Computed values

crystal, symmetry, case, method, remark, result
Cr3O24P6V, P1, -, r²SCAN+U, -, principal EFG component Vzz at the V site 0.32 ×10²¹ V/m²; asymmetry parameter of the electric field gradient at V 0.57; magnitude of e²qQ/h at the V site 0.406 MHz; highest ν_NQR(V) 0.084 MHz
Al2Pd8Ti, Immm, -, r2SCAN, -, magnitude of e²qQ/h at the Al site 3.07 MHz; highest ν_NQR(Al) 0.870 MHz
chalcopyrite CdGeAs2, I-42d, "Li on Cd's site, in the growth that favours it most", r²SCAN+rVV10 with HSE06 band edges, -, ΔHf (EF = E_VBM + Eg/2) 0.51 eV
In2Pt2Zn, P-3m1, -, r2SCAN, -, shear modulus G 46.1 GPa; elastic modulus 124 GPa; lateral contraction ratio ν 0.35; density ρ 12.3 g/cm^3; bulk modulus 133 GPa; elastic anisotropy (universal index) 0.53
As2Ca2Mg, Cmc21, Ca self-interstitial, r²SCAN+rVV10 with HSE06 band edges, further charges may be stable, no. of unpaired e⁻ (charge +2) 0.00; no. of unpaired e⁻ (charge +1) 1
Bi (0001) (R-3m) with a Ti3AlC2 (0001) (P63/mmc) overlayer, -, -, r²SCAN+rVV10, -, ideal work of separation 2.09 J/m²; closest atomic contact across the interface 2.80 angstrom; contact potential difference (CPD) 0.728 eV
Ga5Rh2Sr, Immm, -, r2SCAN, -, magnetic moment per atom 0.0 μB per atom
Ag2CaS4Sn, I-42m, -, HISS, -, computed widest band gap in the vicinity of the Fermi level 2.681 eV; computed gap between the highest occupied and lowest unoccupied levels 2.681 eV
B5Sc3Si, R32, -, r²SCAN+rVV10, -, formation energy per atom -0.8 eV atom⁻¹
Fe2InTi2, P4/mbm, -, r2SCAN, doubtful, formation energy per atom -0.1 eV atom⁻¹
Bi2Pd5Pt, Pbam, -, r2SCAN, -, absorption cross section per unit volume of a small sphere in water from 400 to 700 nm 12 μm²/μm³; absorption cross section per unit volume of a small sphere in water from 700 to 1350 nm 4.3 μm²/μm³
Ca3Rh6Sn5, Pmmn, Mössbauer signal from 119Sn nuclei, r2SCAN, -, ⟨δ⟩ relative to CaSnO3 or SnO2 1.79 mm/s
CuLa2Zn, P4/mmm, -, r2SCAN, -, electron occupation of the 3d subshell per zinc atom 9.9; Zn 3d-band center vs. EF (occupied states) -7.28 eV
Ba6Sr10Ca, P-31m, -, r2SCAN, -, shortest Ba–Sr bond length 4.05 angstrom; minimum Sr–Sr interatomic distance 4.19 angstrom; shortest Sr–Ca bond length 4.47 angstrom
CaF3In, R3m, -, r2SCAN, -, m* of holes parallel to the (001) plane 2.3 m0; hole eff. mass (c direction) 1.6 m0
jalpaite Ag3CuS2, -, -, r²SCANh, -, formation energy per atom -0.2 eV atom⁻¹